Q: What does r²SCAN give for cubic NbRhGe (space group F4̄3m)?
A: The bulk modulus is 190 GPa.

Task: estimate the r²SCAN result for orthorhombic Sr₃Nb₄O₁₂ (space group Pnma).
Answer: bulk modulus 137 GPa

Q: What does r²SCAN give for orthorhombic Y₂GaSi₂ (space group Immm)?
A: The bulk modulus is 85 GPa.

Q: What does r²SCAN give for tetragonal MgNi₂B₂ (space group I4/mmm)?
A: The bulk modulus is 194 GPa.